Cr2O6Si [Pnnm, No. 58]; r²SCAN+U; mean Bader atomic volume of chromium 6.9 Å^3; mean Bader atomic volume of silicon 2.5 Å^3; mean Bader atomic volume of oxygen 11.5 Å^3
Cr2GeN [Cmcm, No. 63]; r2SCAN meta-GGA; mean Bader atomic volume of chromium 9.4 Å^3; mean Bader atomic volume of germanium 17.8 Å^3; mean Bader atomic volume of nitrogen 10.2 Å^3
FrYbMnSe3 [Cmcm]; r²SCAN+rVV10; mean Bader atomic volume of francium 42.1 Å^3; mean Bader atomic volume of ytterbium 15.4 Å^3; mean Bader atomic volume of manganese 14.1 Å^3; mean Bader atomic volume of selenium 37.5 Å^3
I2ORb4 [I4/mmm, No. 139]; r²SCAN+rVV10; mean Bader atomic volume of rubidium 29.4 Å^3; mean Bader atomic volume of oxygen 20.4 Å^3; mean Bader atomic volume of iodine 62.5 Å^3
ScCu5Sn2 [P4/mmm]; r2SCAN meta-GGA; mean Bader atomic volume of scandium 11.0 Å^3; mean Bader atomic volume of copper 14.1 Å^3; mean Bader atomic volume of tin 20.5 Å^3
KTe6Zr2 [Amm2, No. 38]; r²SCAN+rVV10; mean Bader atomic volume of potassium 22.0 Å^3; mean Bader atomic volume of zirconium 15.2 Å^3; mean Bader atomic volume of tellurium 37.4 Å^3
CuMnP2S6 [C2, No. 5]; r²SCAN+rVV10; mean Bader atomic volume of copper 11.6 Å^3; mean Bader atomic volume of manganese 11.2 Å^3; mean Bader atomic volume of phosphorus 10.6 Å^3; mean Bader atomic volume of sulfur 25.5 Å^3
InO6V2 [C2, No. 5]; r²SCAN+U; mean Bader atomic volume of indium 11.6 Å^3; mean Bader atomic volume of vanadium 6.4 Å^3; mean Bader atomic volume of oxygen 12.1 Å^3
AcAg5Ra2S6 [C2/m, No. 12]; r²SCAN+rVV10; mean Bader atomic volume of silver 19.9 Å^3; mean Bader atomic volume of radium 29.8 Å^3; mean Bader atomic volume of actinium 23.8 Å^3; mean Bader atomic volume of sulfur 26.9 Å^3
Ba4Zn6F19 [I23]; r2SCAN meta-GGA; mean Bader atomic volume of barium 23.9 Å^3; mean Bader atomic volume of zinc 9.1 Å^3; mean Bader atomic volume of fluorine 14.3 Å^3
BLi3S3 [Pnma, No. 62]; r2SCAN meta-GGA; mean Bader atomic volume of lithium 3.8 Å^3; mean Bader atomic volume of boron 4.7 Å^3; mean Bader atomic volume of sulfur 36.7 Å^3
BaSe [Pm-3m]; r²SCAN+rVV10; mean Bader atomic volume of barium 26.5 Å^3; mean Bader atomic volume of selenium 35.2 Å^3
Mg7Pd2Zn2 [C2/m]; r2SCAN meta-GGA; mean Bader atomic volume of magnesium 8.0 Å^3; mean Bader atomic volume of palladium 42.3 Å^3; mean Bader atomic volume of zinc 29.8 Å^3
GePd3 [Immm, No. 71]; r2SCAN meta-GGA; mean Bader atomic volume of palladium 15.8 Å^3; mean Bader atomic volume of germanium 12.5 Å^3
CaPt4Sr2Zn3 [P-4m2, No. 115]; r2SCAN meta-GGA; mean Bader atomic volume of strontium 18.6 Å^3; mean Bader atomic volume of calcium 13.0 Å^3; mean Bader atomic volume of platinum 27.9 Å^3; mean Bader atomic volume of zinc 15.8 Å^3
Sc3PtGa3Ge2 [P-62m]; r2SCAN meta-GGA; mean Bader atomic volume of scandium 11.7 Å^3; mean Bader atomic volume of platinum 24.3 Å^3; mean Bader atomic volume of gallium 16.1 Å^3; mean Bader atomic volume of germanium 24.7 Å^3
aragonite-type CO3Pb; r2SCAN meta-GGA; mean Bader atomic volume of lead 20.9 Å^3; mean Bader atomic volume of carbon 3.0 Å^3; mean Bader atomic volume of oxygen 14.5 Å^3
NaClF5 [Cmcm]; r2SCAN meta-GGA; mean Bader atomic volume of sodium 9.2 Å^3; mean Bader atomic volume of chlorine 9.6 Å^3; mean Bader atomic volume of fluorine 16.2 Å^3
Cl4LiU [I4_1/a, No. 88]; r²SCAN+U; mean Bader atomic volume of lithium 3.8 Å^3; mean Bader atomic volume of uranium 20.9 Å^3; mean Bader atomic volume of chlorine 30.4 Å^3
MoSeBr3 [P2/c]; r²SCAN+U+rVV10; mean Bader atomic volume of molybdenum 14.0 Å^3; mean Bader atomic volume of selenium 26.9 Å^3; mean Bader atomic volume of bromine 32.7 Å^3
FeO8P2Sr [P-1, No. 2]; r²SCAN+U; mean Bader atomic volume of strontium 17.1 Å^3; mean Bader atomic volume of iron 7.9 Å^3; mean Bader atomic volume of phosphorus 2.8 Å^3; mean Bader atomic volume of oxygen 15.6 Å^3
AuLaSrTe3 [Pnma, No. 62]; r²SCAN+rVV10; mean Bader atomic volume of strontium 20.2 Å^3; mean Bader atomic volume of lanthanum 22.9 Å^3; mean Bader atomic volume of gold 27.3 Å^3; mean Bader atomic volume of tellurium 39.2 Å^3
Ir2Mg3Y4 [P2/m, No. 10]; r2SCAN meta-GGA; mean Bader atomic volume of yttrium 20.0 Å^3; mean Bader atomic volume of magnesium 23.8 Å^3; mean Bader atomic volume of iridium 36.8 Å^3
Ba2Sr8Ir [C2/m]; r2SCAN meta-GGA; mean Bader atomic volume of barium 47.0 Å^3; mean Bader atomic volume of strontium 56.4 Å^3; mean Bader atomic volume of iridium 57.7 Å^3
PtTe [R-3m, No. 166]; r²SCAN+rVV10; mean Bader atomic volume of platinum 19.7 Å^3; mean Bader atomic volume of tellurium 26.1 Å^3
NbRb2Se3 [P-1, No. 2]; r²SCAN+rVV10; mean Bader atomic volume of rubidium 29.8 Å^3; mean Bader atomic volume of niobium 17.0 Å^3; mean Bader atomic volume of selenium 43.8 Å^3
AsBaBiZn [I4/mmm, No. 139]; r²SCAN+rVV10; mean Bader atomic volume of barium 28.1 Å^3; mean Bader atomic volume of zinc 15.3 Å^3; mean Bader atomic volume of bismuth 37.6 Å^3; mean Bader atomic volume of arsenic 31.4 Å^3
La3NpO7 [P-1]; r²SCAN+U; mean Bader atomic volume of lanthanum 18.9 Å^3; mean Bader atomic volume of neptunium 15.8 Å^3; mean Bader atomic volume of oxygen 15.2 Å^3
CaIn6Mg5 [Immm, No. 71]; r2SCAN meta-GGA; mean Bader atomic volume of calcium 14.6 Å^3; mean Bader atomic volume of magnesium 8.8 Å^3; mean Bader atomic volume of indium 37.4 Å^3
Ag6AuBa2Zn [C2/m, No. 12]; r2SCAN meta-GGA; mean Bader atomic volume of barium 29.5 Å^3; mean Bader atomic volume of silver 24.2 Å^3; mean Bader atomic volume of gold 29.2 Å^3; mean Bader atomic volume of zinc 19.5 Å^3
Au7Ca3Si4 [Imm2, No. 44]; r2SCAN meta-GGA; mean Bader atomic volume of calcium 12.9 Å^3; mean Bader atomic volume of gold 23.2 Å^3; mean Bader atomic volume of silicon 16.3 Å^3
AlAs2Ni8 [Immm, No. 71]; r2SCAN meta-GGA; mean Bader atomic volume of nickel 11.8 Å^3; mean Bader atomic volume of aluminum 5.1 Å^3; mean Bader atomic volume of arsenic 14.3 Å^3